First-principles data

KSbO2 (C2/c) / PBE / unit cell volume (Z = 4) 322.6 Å³
Pr5CoSb2 (Pnma) / r2SCAN+rVV10 / unit cell volume (Z = 4) 944.6 Å³ / volume per atom 29.52 Å³
tetragonal NiRuTa2 (P4/mmm) / PET-OMat-S (machine-learned potential) / unit cell volume 60.70 Å³ / number of formula units Z 1
rhombohedral ordered Hg0.5Zn0.5S (R3m) / PBE+D3(BJ) / unit cell volume (hexagonal axes, 12 atoms) 269.9 Å³
rhombohedral SrCl2 (R-3m) / r2SCAN+D3(BJ) / unit cell volume (hexagonal axes, 18 atoms) 534.9 Å³
Cs4Zn2SnGeTe8 (F222) / r2SCAN+rVV10 / unit cell volume 2542 Å³ / number of formula units Z 4
trigonal Na2PO8F (P3) / PBEsol / unit cell volume 216.7 Å³ / number of formula units Z 1
tetragonal ZnMn (P4/mmm) / r²SCAN / unit cell volume (Z = 1) 28.52 Å³
cubic IrKCs2Br6 (Fm-3m) / HSE06 / unit cell volume 1441 Å³ / number of formula units Z 4
AlB2-type CrB2 (P6/mmm) / LDA / unit cell volume (Z = 1) 21.45 Å³ / volume per atom 7.150 Å³
hexagonal InHf2N (P6_3/mmc) / r²SCAN / unit cell volume (8 atoms) 133.8 Å³ / volume per atom 16.73 Å³
orthorhombic ordered Ga0.4Al0.6P0.2As0.8 (Imm2) / GFN1-xTB (tight binding) / unit cell volume (20 atoms) 446.9 Å³